First-principles data

compound  symmetry  functional  result
Sc<sub>5</sub>Si<sub>3</sub> (scandium silicide)  P6<sub>3</sub>/mcm  r2SCAN+rVV10  volume of the conventional unit cell (Z = 2) 312.2 Å³; volume per atom 19.51 Å³
Na<sub>2</sub>CuCl<sub>3</sub> (sodium copper chloride)  I4/mmm  MACE-MPA-0 (machine-learned potential)  volume of the conventional unit cell (12 atoms) 250.7 Å³
Sr<sub>4</sub>Fe<sub>4</sub>O<sub>11</sub> (strontium iron oxide)  Cmmm  DFT (r2SCAN)  volume of the conventional unit cell 460.0 Å³; number of formula units Z 2
Cs2TeSe2  Cmc21  r2SCAN+rVV10  volume of the conventional unit cell (20 atoms) 769.6 Å³
BaCdSbF  P4/nmm  r2SCAN+rVV10  volume of the conventional unit cell 204.0 Å³; number of atoms in the cell 8; volume per atom 25.50 Å³
cubic KPbCl<sub>3</sub>  -  vdW-DF-cx  volume of the conventional unit cell (5 atoms) 173.3 Å³
Hf-Mn-Pd compound Hf<sub>2</sub>MnPd  Fm-3m  DFT (r2SCAN)  volume of the conventional unit cell 268.6 Å³; number of atoms in the cell 16; volume per atom 16.79 Å³
Ba3ZrTi2O9  P4mm  DFT-PBEsol  volume of the conventional unit cell 200.2 Å³; number of formula units Z 1; volume per atom 13.35 Å³